Calculated properties

formula, space group, method, remark, result
Ca2PtIrO6, "C2/m, #12", r²SCAN, -, magnetic moment per formula unit 0.00 μB
A-gadolinium oxide, -, MVS, other calculations of this phase find no net moment, magnetic moment 14.0 μB per formula unit